Calculations on Li3Al in Fm-3m with MACE-MPA-0 (machine-learned potential) yield a cell volume (Z = 4) of 261.8 Å³.
Calculations on Cr5B2As in I4/mcm with r²SCAN yield a volume of the unit cell (Z = 4) of 350.4 Å³.
Calculations on TlAuSe in P4/nmm with LDA yield a cell volume (6 atoms) of 136.4 Å³.
Calculations on Li2Ge2Te3 in C2/m with GGA-PBEsol yield a unit cell volume of 392.4 Å³ and a number of atoms in the cell of 14.
Calculations on Au in Im-3m with PET-MAD-S 1.6 (machine-learned potential) yield a unit cell volume (2 atoms) of 35.64 Å³.
Calculations on Mn8Co3NiAl4 in P-43m with GGA-PBEsol (remark: doubtful) yield a volume of the unit cell of 181.1 Å³ and a number of formula units Z of 1.
Calculations on WCo7 in Pmm2 with MACE-MPA-0 (machine-learned potential) yield a volume of the unit cell (Z = 1) of 91.11 Å³.
Calculations on Cu2ZnSiTe4 in Pc with HSE06 yield a conventional cell volume (Z = 2) of 431.5 Å³ and a volume per atom of 26.97 Å³.
Calculations on 1T-HfS2 in P-3m1 with LDA yield a volume of the conventional unit cell of 62.19 Å³, a number of atoms in the cell of 3 and a volume per atom of 20.73 Å³.
With PET-OMat-S (machine-learned potential), we obtain for Ru4RhNi in P3m1 a unit cell volume (Z = 1) of 80.49 Å³ and a volume per atom of 13.41 Å³.
Calculations on CsSbSe2 in P21/c with BEEF-vdW yield a unit-cell volume of 635.0 Å³, a number of formula units Z of 4 and a volume per atom of 39.69 Å³.
Calculations on ZnCdCu2F8 in Cmme with SevenNet-0 (machine-learned potential) yield a unit-cell volume (48 atoms) of 577.7 Å³ and a volume per atom of 12.03 Å³.
With GGA-PBE, we obtain for ZnSnSeTe in R3m (remark: doubtful) a unit-cell volume (hexagonal axes, 12 atoms) of 391.3 Å³.
Calculations on EuBe2N2 in I4/mcm with r²SCAN yield a cell volume V (Z = 4) of 228.4 Å³.
Calculations on Ag2Hg3Ga2S2Cl6 in P-1 with HSEsol yield a unit-cell volume (Z = 1) of 406.2 Å³ and a volume per atom of 27.08 Å³.
With MS2, we obtain for MgIn2Te4 in P-42m a conventional cell volume of 246.4 Å³, a number of formula units Z of 1 and a volume per atom of 35.20 Å³.
With PET-OMat-S (machine-learned potential), we obtain for Ti4CoBi2 in I4/mcm a cell volume V of 547.5 Å³ and a number of formula units Z of 4.
With r²SCAN, we obtain for In4AlGaN4Sb2 in P1 a cell volume of 219.8 Å³ and a number of formula units Z of 1.
With PET-OMat-S (machine-learned potential), we obtain for CuAl5Se8 in F-43m a cell volume (Z = 4) of 1200 Å³ and a volume per atom of 21.44 Å³.
With r2SCAN+rVV10, we obtain for CsVCl14 in C2 a unit cell volume (Z = 2) of 960.0 Å³.
With optB86b-vdW, we obtain for BiCdO2Cl in P21/m a unit cell volume of 189.9 Å³ and a number of atoms in the cell of 10.
Calculations on Sc4As3Te in Cmmm with MS1 yield a conventional cell volume (Z = 2) of 350.3 Å³ and a volume per atom of 21.90 Å³.
Calculations on Zr6AlCrO2 in Amm2 with PET-OMat-S (machine-learned potential) yield a unit-cell volume (20 atoms) of 352.2 Å³.
With GGA-PBEsol, we obtain for HfPdGa in P-62m a cell volume (Z = 3) of 150.9 Å³ and a volume per atom of 16.77 Å³.
Calculations on Cu2Zr5Te12 in P-3m1 with GGA-PBEsol yield a unit cell volume (Z = 1) of 533.9 Å³ and a volume per atom of 28.10 Å³.
With BLYP, we obtain for SrCoO2 in P4/mmm a unit-cell volume (Z = 1) of 55.57 Å³.
Calculations on CoPd4Ni2Au in P4mm with EAM (force field) yield a unit cell volume (8 atoms) of 110.8 Å³.
With MACE-MPA-0 (machine-learned potential), we obtain for PdAuAg2In6 in P2 a volume of the conventional unit cell (10 atoms) of 233.9 Å³ and a volume per atom of 23.39 Å³.
Calculations on Na2PtS2 in Immm with LDA yield a cell volume of 189.7 Å³, a number of atoms in the cell of 10 and a volume per atom of 18.97 Å³.
With MACE-MPA-0 (machine-learned potential), we obtain for D023 HfAl3 in I4/mmm a unit cell volume of 270.7 Å³ and a number of atoms in the cell of 16.
With GGA-PBEsol, we obtain for YSc3AlInN6 in Pmm2 a unit cell volume (Z = 1) of 139.2 Å³ and a volume per atom of 11.60 Å³.
With r2SCAN+rVV10, we obtain for CsTaS5 in P21 a volume of the conventional unit cell (Z = 2) of 414.8 Å³ and a volume per atom of 29.63 Å³.